Computed values

TM predicts that MnCo2 in Fd-3m has a unit cell volume (Z = 8) of 283.7 Å³. PBE+D3(BJ) predicts that TiPtSe2Te2 in Pm has a unit cell volume (6 atoms) of 136.4 Å³. r²SCAN gives Ba2CaV2O8 in R-3m a unit cell volume (hexagonal axes) of 586.9 Å³ and a number of formula units Z of 3. HSE predicts that Cu2HfSSe2 in C2/m has a unit cell volume of 489.2 Å³, a number of formula units Z of 4 and a volume per atom of 20.38 Å³. HSE predicts that Zn2SnSiN4 in Pmn21 has a unit cell volume of 187.7 Å³, a number of atoms in the cell of 16 and a volume per atom of 11.73 Å³. HSE gives SrMnO3 in C2221 a unit cell volume (Z = 8) of 463.2 Å³ and a volume per atom of 11.58 Å³. HSE predicts that Ta4CoSi in I422 has a unit cell volume (Z = 2) of 187.8 Å³ and a volume per atom of 15.65 Å³. r²SCAN predicts that Sc2NiCu6 in C2/m has a unit cell volume of 240.8 Å³, a number of formula units Z of 2 and a volume per atom of 13.38 Å³. r²SCAN gives Cs2Cd6As5 in I4/mmm a unit cell volume of 750.6 Å³ and a number of formula units Z of 2. GGA-PBEsol predicts that Ta2Nb5Pd in I4/mmm has a unit cell volume of 272.9 Å³, a number of atoms in the cell of 16 and a volume per atom of 17.06 Å³. OFR2 predicts that Hf3C2N in P-3m1 has a unit cell volume (Z = 1) of 72.28 Å³. GGA-PBEsol predicts that VNbC2 in R-3m has a unit cell volume (hexagonal axes) of 119.1 Å³, a number of formula units Z of 3 and a volume per atom of 9.926 Å³. r2SCAN+U gives Cr3Sb(PO4)4 in Pm a unit cell volume (Z = 1) of 276.0 Å³. r²SCAN gives KTl3Zn2F8 in P-3m1 a unit cell volume (Z = 1) of 262.9 Å³. GGA-PBEsol predicts that LaYGa2O6 in I-42m has a unit cell volume (Z = 2) of 224.7 Å³. optB88-vdW gives FeAl5 in P-62m a unit cell volume (Z = 1) of 86.56 Å³. GGA-PBEsol gives SrCaAsCl in R3m a unit cell volume (hexagonal axes) of 336.4 Å³ and a number of formula units Z of 3. BLYP predicts that YAlO2S in P4mm has a unit cell volume (5 atoms) of 76.73 Å³ and a volume per atom of 15.35 Å³. PBE+D3(BJ) predicts that ZrSnSe4 in P2/m has a unit cell volume of 151.0 Å³ and a number of atoms in the cell of 6. PET-OMAD-S (machine-learned potential) predicts that Ag3PS4 in Pmn21 has a unit cell volume of 327.6 Å³ and a number of atoms in the cell of 16. HSE gives Cr4Ir3Rh in I4/mmm a unit cell volume of 201.8 Å³, a number of atoms in the cell of 16 and a volume per atom of 12.61 Å³. PET-OMat-S (machine-learned potential) predicts that MoPO5 in P4/n has a unit cell volume (14 atoms) of 180.4 Å³. r2SCAN+rVV10 gives CsBaI3 in Cmcm a unit cell volume (20 atoms) of 1012 Å³. r2SCAN+D3(BJ)-ATM gives Cd3SSe2 in P3m1 a unit cell volume (Z = 2) of 328.0 Å³.